formula; space group; case; method; remark; result
hexagonal gadolinium oxyselenide (Gd2O2Se); P6_3/mmc; -; r2SCAN; -; average electron effective mass 0.89 m0
rutile germanium dioxide; P4_2/mnm; V_O-Sb_Ge associate; HSE06; -; "E_bind for EF at the VBM (energy released on pairing) -1.47 eV; E_bind for EF at midgap (energy released on pairing) -0.16 eV; E_bind for EF at the CBM (energy released on pairing) 1.35 eV; E_bind for neutral defects (energy released on pairing) 1.35 eV"
tetragonal Y4PtIn3; P4/mmm; -; r2SCAN; -; "Y 4d orbital occupancy per atom 2.1; barycentre of the filled part of the Y 4d band referenced to the Fermi energy -2.31 eV; Pt 5d orbital occupancy per atom 9.0; barycentre of the filled part of the Pt 5d band referenced to the Fermi energy -3.55 eV; In 5s orbital occupancy per atom 1.2; barycentre of the filled part of the In 5s band referenced to the Fermi energy -5.84 eV"
Y2Mn2B2C; C2/m; -; r2SCAN; -; "ε″ (interband, 0.5 eV) 31; ε″ (interband, 0.75 eV) 23; ε″ (interband, 1 eV) 20; ε″ (interband, 1.25 eV) 20; ε″ (interband, 1.5 eV) 18; ε″ (interband, 2 eV) 15"
ZrRhSn; P-62c; -; r2SCAN; -; "upper limit of the phonon spectrum 247 cm-1; phonon band centre 144 cm-1; Debye temperature θD from the average phonon frequency 277 K; largest gap in the vibrational density of states (VDOS) 0 cm-1; E_ZPE 26.9 meV per atom; gravimetric heat capacity at constant volume (298 K) 0.229 J g⁻¹ K⁻¹"
cubic Ca4Zr3PbO12; Im-3m; -; PBEsol; -; average electron effective mass 0.35 m0
tetragonal Ni2CuZn; P4/mmm; -; r2SCAN; -; "mean Bader effective charge QB of Ni -0.13 e; mean Bader effective charge QB of Cu -0.03 e; mean Bader effective charge QB of Zn 0.30 e"
orthorhombic Mg2PaN3; Immm; -; r2SCAN; -; "average QTAIM atomic volume of Mg 5.2 Å^3; average QTAIM atomic volume of Pa 15.7 Å^3; average QTAIM atomic volume of N 16.3 Å^3"
orthorhombic YPS; Pnma; -; r2SCAN + SOC; The undoped crystal's own electrons and holes change the coefficient by 10 μV/K or more up to 10¹⁹ per cm³ at 600 K and up to 10²⁰ at 900 K, and the second set's often at heavier doping and lower temperature too. Those values, of which some even have their sign reversed, hang on the gap, and on giving electrons and holes the same relaxation time. r2SCAN usually makes a gap too narrow. HSE06 gives these bands a gap of 0.89 eV; "a-axis electrical conductivity per relaxation time σ/τ of the undoped material at room temperature 0.00051 ×10¹⁸ per Ω m s; a-axis electrical conductivity per relaxation time σ/τ of the undoped material at 600 K 0.21 ×10¹⁸ per Ω m s; a-axis electrical conductivity per relaxation time σ/τ of the undoped material at 900 K 1.9 ×10¹⁸ per Ω m s; intrinsic σ/τ along b at room temperature 0.00016 ×10¹⁸ per Ω m s; intrinsic σ/τ along b at 600 K 0.061 ×10¹⁸ per Ω m s; intrinsic σ/τ along b at 900 K 0.55 ×10¹⁸ per Ω m s"
rhombohedral CdGa4Sb4S; R3m; -; r2SCAN+rVV10; -; "ratio of bulk modulus to shear modulus 1.82; speed of longitudinal sound waves 4.24 km s⁻¹; transverse speed of sound 2.39 km s⁻¹; Debye sound velocity vD 2.65 km s⁻¹; Debye temperature θD 261 K; minimum lattice thermal conductivity κ_min 0.55 W/m-K"
cubic TiIrZnAl; F-43m; -; r2SCAN; signs depend on the cell's orientation; ionic contribution to the electro-optic coefficient r41 -0.53 pm/V
trigonal ordered Sr0.5Ca0.5AlSi; P-3m1; -; r2SCAN; -; volume 23.6 Å^3/atom